DFT results

formula, symmetry, system, functional, remark, result, experimental value
CrF3, "R-3c, no. 167", -, AM05, -, spin moment per Cr atom 2.30 Bohr magnetons, "ordered moment = 3 μB (for Cr, 4.2 K)"
BSeF, "P3m1, no. 156", -, RPA@r²SCAN, -, enthalpy of formation -1.39 eV/atom, -
MgTe2O5, "Pbcn, no. 60", "magnesium-on-tellurium antisite defect, in the growth environment that most promotes this defect", r²SCAN with HSE06 band edges, further charges may be stable, defect formation energy of the -1 charge state for E_F at the valence band edge 3.39 eV; defect formation energy of the -2 charge state for E_F at the valence band edge 4.86 eV, -
Ba3IrO7, "P4/mbm, no. 127", -, DFT (r2SCAN), -, unscreened plasma frequency 0.85 eV; Fermi velocity v_F (rms) 1.10 ×10⁵ m/s; ρ·λ 82.7 ×10⁻¹⁶ Ω m²; lowest Drude plasma frequency 0.81 eV; largest principal value of ω_p 0.86 eV; resistivity–mean free path product along the best axis 80.5 ×10⁻¹⁶ Ω m², -
CaCu2Si, "P6_3/mmc, no. 194", -, DFT (r2SCAN), -, unscreened plasma frequency 5.46 eV; Fermi velocity v_F (rms) 8.00 ×10⁵ m/s; ρ·λ 14.1 ×10⁻¹⁶ Ω m²; lowest Drude plasma frequency 3.51 eV; largest principal value of ω_p 6.21 eV; resistivity–mean free path product along the best axis 11.5 ×10⁻¹⁶ Ω m², -
Zr8Pt3Ag, "P4/mmm, no. 123", -, DFT (r2SCAN), -, bulk modulus B 134 GPa, -
MoPd, Pmma, -, DFT (r2SCAN), -, magnitude of C_Q(Pd) 17.2 MHz; frequency of the uppermost Pd NQR line 5.13 MHz, -
Nb2PS10, P21212, -, r²SCAN+rVV10 and r²SCAN, -, elastic constant C44 5.9 GPa; elastic constant C55 12.8 GPa; elastic constant C66 11.7 GPa, -
CaY2S4, "Pnma, no. 62", electrons, r²SCAN + SOC, -, "S (600 K, doping 1e+18 cm⁻³) -518 μV/K; S (600 K, doping 1e+19 cm⁻³) -322 μV/K; S (600 K, doping 1e+20 cm⁻³) -142 μV/K", -
CaLaGa3O7, "P2_1, no. 4", -, r²SCAN shifted to the HSE06 gap, -, optical absorption edge at 1 μm⁻¹ (direct transitions only) 5.05 eV; calculated onset–gap separation (E_onset − E_gap) 0.04 eV; optical absorption edge at 10 μm⁻¹ (direct transitions only) 5.90 eV; optical absorption coefficient for vertical transitions at a wavelength of 589 nm 0.00 per μm; ideal solar cell efficiency for a 0.5 μm thick absorber with direct absorption only 0.0 %, -
Y6Ag2Ge, "P-62m, no. 189", -, DFT (r2SCAN), -, G 17.7 GPa; Young's modulus of elasticity 48.2 GPa; Poisson's ratio ν 0.36; D_calc 5.60 g/cm^3; hydrostatic bulk modulus 58.4 GPa; universal anisotropy factor A_U 2.7, -
NaMnAs, "P4/nmm, no. 129", under an applied pressure of 4.5 GPa, hybrid DFT (HSE06), doubtful: it relaxed to a cell whose proportions differ from the given one's by over 8%, volume 20.4 Å³/atom, -
CaAgSbTe3, "P2_1/m, no. 11", "fluorine substitutional on tellurium, on the 2e position, fractional coordinates 0.58, 0.25, 0.34", hybrid DFT (HSE06), -, E(1+/1-) - E_VBM 0.60 eV; E_CBM - E(1+/1-) 0.61 eV; E(1-/3-) - E_VBM 0.62 eV; E_CBM - E(1-/3-) 0.59 eV, -
Ba2Mg6Si3, "P-62m, no. 189", -, DFT (r2SCAN), -, spectral reflectance R(λ) at 450 nm 47 %; spectral reflectance R(λ) at 550 nm 53 %; spectral reflectance R(λ) at 633 nm 45 %; spectral reflectance R(λ) at 650 nm 45 %, -
alpha-metaboric acid (H3B3O6), -, -, r²SCAN+rVV10, -, bulk modulus B 24 GPa, -
ZnBe3Te4, "P-43m, no. 215", "(210) facet, terminated by a half-occupied layer of Be, with Te beneath, from the bulk band edges", hybrid DFT (HSE06), -, conduction band minimum below the vacuum level 3.03 eV, -